{"compound": "Hf₂Ti₂C", "space_group": "P3̄m1", "method": "r²SCAN", "lowest optical phonon at the zone centre (negative if imaginary) [cm⁻¹]": 83.31}
{"compound": "In₃Al₂P₃N₂", "space_group": "R3m", "method": "GGA-PBEsol", "lowest optical phonon at the zone centre (negative if imaginary) [cm⁻¹]": 36.53}
{"compound": "Cs₃RbAu₂P₂", "space_group": "Pm", "method": "r²SCAN", "lowest optical phonon at the zone centre (negative if imaginary) [cm⁻¹]": 30.11}
{"compound": "Co₂AgSn₄", "space_group": "R3̄m", "method": "HSE06", "lowest optical phonon at the zone centre (negative if imaginary) [cm⁻¹]": 74.38}
{"compound": "RbGaBr6", "space_group": "P1", "method": "GGA-PBEsol", "lowest optical phonon at the zone centre (negative if imaginary) [cm⁻¹]": 17.56, "mean electronic relative permittivity": 3.167, "long-wavelength refractive index (mean over directions)": 1.780}
{"compound": "Rb₃TaSe₂Po₂", "space_group": "Fmm2", "method": "r²SCAN", "lowest optical phonon at the zone centre (negative if imaginary) [cm⁻¹]": 34.15, "mean electronic relative permittivity": 4.265, "long-wavelength refractive index (mean over directions)": 2.065}
{"compound": "MgNi", "space_group": "P4/mmm", "method": "LDA", "lowest optical phonon at the zone centre (negative if imaginary) [cm⁻¹]": 281.6}
{"compound": "PtIn2", "space_group": "Fm-3m", "method": "SevenNet-l3i5 (machine-learned potential)", "lowest optical phonon at the zone centre (negative if imaginary) [cm⁻¹]": 114.1}
{"compound": "SnGe₆Si", "space_group": "P3m1", "system": "under 0.5 GPa pressure", "method": "PET-MAD-S 1.6 (machine-learned potential)", "lowest optical phonon at the zone centre (negative if imaginary) [cm⁻¹]": 42.47}
{"compound": "Y₅Sc₄Rh₄", "space_group": "I4/m", "method": "PET-MAD-S 1.6 (machine-learned potential)", "lowest optical phonon at the zone centre (negative if imaginary) [cm⁻¹]": 49.47}
{"compound": "Al₆Si₅", "space_group": "R3̄c", "system": "(0001)-plane biaxial strain: -2.4%, cell clamped out of plane", "method": "HSE06", "lowest optical phonon at the zone centre (negative if imaginary) [cm⁻¹]": 67.86}
{"compound": "MgZr₃", "space_group": "I4/mmm", "system": "+0.75% (001) biaxial strain", "method": "HSE06", "lowest optical phonon at the zone centre (negative if imaginary) [cm⁻¹]": 70.07}